We ran r2SCAN+rVV10 on monoclinic C$_{4}$H$_{14}$Cl$_{2}$N$_{2}$O (space group No. 15) and found that its electron occupation of the 2p subshell per carbon atom is 2.9, its centre of gravity of the occupied C 2p states with respect to the top of the valence band is -5.02 eV, its electron occupation of the 1s subshell per hydrogen atom is 0.6, its centre of gravity of the occupied H 1s states with respect to the top of the valence band is -5.46 eV, its electron occupation of the 2p subshell per oxygen atom is 5.0 and its centre of gravity of the occupied O 2p states with respect to the top of the valence band is -3.07 eV.